Computed values

Task: estimate the r2SCAN result for the (101) surface of VPd6In [P4/mmm] (ending in half a plane of PdIn over Pd).
Answer: shift of the outer In atoms toward the vacuum, relative to the slab midplane -0.11 Å and shift of the outer Pd atoms toward the vacuum, relative to the slab midplane -0.17 Å